Simulation summary

## ZrBeCd (Cmcm)
r2SCAN meta-GGA results
nearest neighbours (Be–Be): 2.11 Å
nearest neighbours (Be–Cd): 2.58 Å
nearest neighbours (Zr–Be): 2.68 Å

## Sc2ZrRu2 (Cmmm)
r2SCAN meta-GGA results
nearest neighbours (Sc–Ru): 2.74 Å
nearest neighbours (Zr–Ru): 2.81 Å

## AlCrTe4 (P2/m)
r2SCAN+rVV10 results
nearest neighbours (Cr–Te): 2.69 Å
nearest neighbours (Al–Te): 2.76 Å

## MnCo2 (P-3m1)
r2SCAN meta-GGA results
nearest neighbours (Co–Co): 2.43 Å
nearest neighbours (Mn–Co): 2.49 Å